With r2SCANh, we obtain for Ti3Sn12TeO32 (Fmmm) a net magnetic moment of 0.00 μB/formula unit.